Simulation summary

Ca₃CoScO₆ in R-3c, temperature: 600 K
functional: r2SCAN+U
κL,a: 3.4 W/(m K)
phonon thermal conductivity along b: 3.4 W/(m K)
LTC along the c-axis: 7.1 W/(m K)

LaIr₂GaSi in I4mm
functional: DFT (r2SCAN)
bulk modulus K: 142 GPa

melilite-type Gd₂Be₂GeO₇
functional: DFT (r2SCAN)
mean force-constant self-term for Gd: 214 N/m
mean force-constant self-term for Be: 270 N/m
mean force-constant self-term for Ge: 628 N/m
mean force-constant self-term for O: 256 N/m

In0.208Lu1.792O3 in Ia-3, random alloy
functional: hybrid DFT (HSE06)
calculated band gap bowing parameter: 2.73 eV